compound & symmetry & theory & result \\
\hline
La6Pt2Ru & P2_1/c, No. 14 & r2SCAN meta-GGA & distance to the convex hull 25 meV atom⁻¹; cohesive energy per atom 5.28 eV/atom; DOS(E_F) 1.00 per eV per atom; γ_band 21.15 mJ/(mol K²); density 7.82 g/cc; ΔH_f (incl. SOC) -0.679 eV/atom \\
Hf4N & Pm-3m & r2SCAN meta-GGA & lowest q = 0 optical phonon frequency ν_opt (minus sign if imaginary) 108.7 1/cm; average linear CTE at 300 K 6.079 ppm/K; heat-capacity-weighted average of the mode Grüneisen parameters at 300 K 1.337; constant-pressure heat capacity at 300 K 116.40 J/(mol K); absolute entropy at 298.15 K 174.50 J/(mol K) \\
MgAgInGa & R3m & r2SCAN meta-GGA & distance to the convex hull 53 meV atom⁻¹; cohesive energy per atom 2.54 eV/atom; DOS(E_F) 0.26 per eV per atom; γ_band 2.44 mJ/(mol K²); density 6.29 g/cc \\
HfTiN & Pmn21 & r2SCAN meta-GGA & distance to the convex hull 50 meV atom⁻¹; cohesive energy per atom 6.64 eV/atom; DOS(E_F) 0.44 per eV per atom; γ_band 3.09 mJ/(mol K²); density 9.62 g/cc; ΔH_f (incl. SOC) -1.364 eV/atom \\
As2Sr2Zn & P-6m2, No. 187 & r2SCAN+rVV10 & distance to the convex hull 160 meV atom⁻¹; cohesive energy per atom 3.34 eV/atom; DOS(E_F) 0.11 per eV per atom; γ_band 1.30 mJ/(mol K²); density 4.77 g/cc \\
Ba(ClO3)2·H2O & C2/c & r2SCAN meta-GGA & S_vib at 50 K 32 J/(mol K); S_vib at 100 K 94 J/(mol K); S_vib at 200 K 191 J/(mol K); S_vib at 298 K 264 J/(mol K); S_vib at 600 K 424 J/(mol K); S_vib at 1000 K 557 J/(mol K) \\
CuNdO3 & Pm-3m, No. 221 & PBEsol+DMFT & Sommerfeld parameter γ 3.205 mJ/(mol K²) \\
CaLaSr & P4/nmm, No. 129 & r2SCAN meta-GGA & distance to the convex hull 34 meV atom⁻¹; cohesive energy per atom 2.57 eV/atom; DOS(E_F) 1.12 per eV per atom; γ_band 7.92 mJ/(mol K²); density 3.22 g/cc \\